Computed values

Formula; Symmetry; System; Method; Seebeck coefficient (1e+18 cm⁻³ doping, 300 K) [μV/K]; Seebeck coefficient (1e+19 cm⁻³ doping, 300 K) [μV/K]; Seebeck coefficient (1e+20 cm⁻³ doping, 300 K) [μV/K]; Seebeck coefficient (1e+21 cm⁻³ doping, 300 K) [μV/K]
Ag₄HfTe₄; I4̄2m, No. 121; p-type conduction; r2SCAN+SOC; 515; 321; 152; 66